DFT results

Q: What does r2SCAN give for the Zr-In compound ZrIn₃ in Pm3̄m?
A: The unit-cell volume is 89.64 Å³ and the number of atoms in the cell is 4.

Task: estimate the HSE06 result for CsLiCdSe2 in C2.
Answer: unit-cell volume (Z = 2) 290.4 Å³

Task: estimate the r2SCAN result for Ba2Cd2Sb2O in I4/mmm.
Answer: unit-cell volume 408.0 Å³ and number of formula units Z 2

Task: estimate the PET-OMat-S (machine-learned potential) result for the Ti-V-Rh compound Ti₂VRh in P4/mmm.
Answer: unit-cell volume (4 atoms) 59.69 Å³ and volume per atom 14.92 Å³

Task: estimate the r2SCAN result for the Zr-Al compound ZrAl in Pbam.
Answer: unit-cell volume 154.2 Å³ and number of atoms in the cell 8

Q: What does TM give for marcasite-type RuN₂?
A: The unit-cell volume is 54.03 Å³ and the number of formula units Z is 2.

Q: What does PBE give for the bismuth platinum tin oxide Bi₂PtSnO₆ in R3̄ (remark: doubtful: it relaxed to a cell whose proportions differ from the given one's by over 8%)?
A: The unit-cell volume (hexagonal axes, Z = 3) is 497.2 Å³.

Q: What does PET-OMAD-S (machine-learned potential) give for Ge3 Si2 Sn3 in Pmm2?
A: The unit-cell volume is 209.5 Å³ and the number of formula units Z is 1.